r2SCAN predicts that CdAu2O4 in I41/a has a λ (r2SCAN, electron doping of 0.05 e/atom) of 0.511, a logarithmic moment ω_log of the r2SCAN Eliashberg spectral function at a doping level of 0.05 e⁻/atom of 23.3 meV, a T_c (anisotropic, r2SCAN, 0.05 e⁻/atom doping) of 3.8 K and a r2SCAN superconducting transition temperature at a doping of 0.05 electrons per atom of 2.9 K.